Cu2CdGeTe3S in Cm / a calculation of effective masses (r2SCAN on HSE06's structure, without spin-orbit coupling) / average hole effective mass: 0.39 m0 / lowest hole effective mass in any crystal direction: 0.16 m0 / highest hole effective mass in any crystal direction: 1.77 m0 / hole density-of-states effective mass: 0.68 m0 / energy separation between the highest and second-highest valence bands at the VBM k-point: 0.15 eV / minimum splitting between the top two valence bands near the VBM: 0.06 eV
potassium tellurite (K₂TeO₃) in P3̄, #147 / r2SCAN+rVV10, without spin-orbit coupling, averaged at 300 K, over all directions / average hole effective mass: 2.87 m0